Simulation summary

| Formula | Symmetry | Theory | Calculated density [g/cm^3] | Energy above the lowest-energy combination of other phases [meV/atom] | Energy of cohesion [eV/atom] | Density of states at the Fermi level [per eV per atom] |
|---|---|---|---|---|---|---|
| Li3NiIr5Zn | #8 | r2SCAN | 13.94 | 38 | 4.85 | 0.55 |